DFT results

Within r²SCAN, the (100) surface of BaNiSn3 [I4mm] (ending in BaNiSn3 over BaNiSn3) is found to have a mean in-plane tensile surface stress of 1.4 N/m.
Within r²SCAN, the (10-11) Cd<sub>2</sub>Tm surface [P6/mmm] (Cd termination above Tm) is found to have a mean in-plane tensile surface stress of 0.7 N/m.
Within r²SCAN, the (11-1) Zr(C<sub>2</sub>O<sub>4</sub>)(OH)<sub>2</sub> surface [C2/c] (H termination above O) is found to have a mean in-plane tensile surface stress of 0.4 N/m.